Computed values

r2SCAN+rVV10 gives PbRb2STe (P21/m) an electron effective mass m* of 0.44 m_0.

r2SCAN+rVV10 predicts that C2H8Li2N8O8 (C2/c) has a lithium electric field gradient (V_zz) of 0.108 ×10²¹ V/m², a lithium electric field gradient (EFG) asymmetry parameter of 0.95, a Li quadrupolar coupling constant C_Q (absolute value) of 0.104 MHz, a maximum lithium nuclear quadrupole resonance (NQR) frequency of 0.059 MHz, a carbon electric field gradient (V_zz) of 1.58 ×10²¹ V/m² and a carbon electric field gradient (EFG) asymmetry parameter of 0.06.

r2SCAN with HSE06 band edges gives a Sr vacancy (V_Sr) in scheelite-type F4SrZn a zero-phonon line for electron capture in charge state -1 of 6.30 eV, a structural relaxation energy after a defect of charge -1 captures an electron of 3.03 eV, a mean phonon energy E_ph for capture of an electron by the -1 charge state of 39 meV, a HR factor S, lower limit (e⁻ capture, charge state -1) of 77.0, a classical barrier for nonradiative electron capture in the -1 charge state of 0.88 eV and an emission peak energy for radiative electron capture in charge state -1 of 3.27 eV.

r²SCAN gives CaS2Y (R-3m) a T_c (μ* = 0.10) of 0.28 K and a T_c (μ* = 0.16) of 0.00 K.

r²SCAN gives NpO8PuSc2 (Cmmm) a hole eff. mass (a direction) of 1.8 m_0 and a b-axis hole effective mass of 38 m_0.

r²SCAN gives GeO5Sc2 (C2/c) a ΔE_f of -3.06 eV per atom.

r²SCAN predicts that Ge and Sn on each other's sites in SnGe3 (P-4m2) (charge: 0) has a site-exchange energy for two neighboring atoms of -0.18 eV.

r²SCAN predicts that O8P2PuRa (C2/c) has an energy above hull (E_hull) of 0.0 meV atom⁻¹, a cohesive energy E_c of 5.88 eV per atom, a density ρ of 6.81 g/cm³ and a DFT+SOC formation energy of -3.039 eV per atom.

r²SCAN gives Ta4Pt5Pd (P4/mmm) (+4.5% uniaxial strain along [100], other dimensions held) a mean nearest-neighbour distance of 2.800 Å, a shortest Pd–neighbor distance in the first coordination shell of 2.809 Å and a maximum first-shell Pd–neighbour separation r_max of 2.936 Å.

PBEsol+DMFT gives Co7Mn (Fm-3m) (-1% biaxial strain in the (001) plane) a max. long-lived d moment (PM state) of 2.046 μ_B and a largest equal-time local magnetic moment of any d shell of 2.737 μ_B.

r²SCAN gives YbNbO4 (C2/c) (at 600 K) a lattice contribution to the thermal conductivity parallel to a of 3.1 W m-1 K-1, a b-axis lattice thermal conductivity of 2.5 W m-1 K-1 and a κ_L,c of 3.1 W m-1 K-1.

r²SCAN predicts that AuNi3 (Pm-3m) has an atomic volume of 12.3 Å^3/atom.

GGA-PBEsol gives HfV3O6 (R-3) an atomic volume of 11.7 Å^3/atom.

r2SCAN+rVV10 predicts that Ga2S2Se2Sr (Cccm) has an electron m* (∥ c) of 0.37 m_0, an effective mass of electrons along the crystallographic a axis of 0.38 m_0 and a m_e*[010] of 0.66 m_0.

r2SCAN+U gives FeMnNa2O4 (P2/m) a total magnetic moment per atom of 0.00 μB per atom.

r2SCAN+rVV10 gives amorphous bismuth tantalum tungsten oxide (Ta/(Bi+Ta+W) = 0.22, W/(Bi+Ta+W) = 0.13) (remark: a learned potential made the glass) a harmonic c_V at 500 K of 0.287 J/g·K and a harmonic c_V at 600 K of 0.295 J/g·K.